crystal	space group	theory	atomic volume [Å³/atom]
MgBeSi2As4	I-4	PET-OMAD-S (machine-learned potential)	21